First-principles data

| Crystal | Space group | Functional | Reflectance R at λ = 589 nm [%] | Index of refraction at 589 nm | Extinction coefficient at 589 nm | Index of refraction at 193 nm | Extinction coefficient at 193 nm |
|---|---|---|---|---|---|---|---|
| tetragonal NiPt2Ta | I4/mmm, no. 139 | GGA-PBEsol | 54.92 | 5.300 | 2.708 | 1.315 | 2.186 |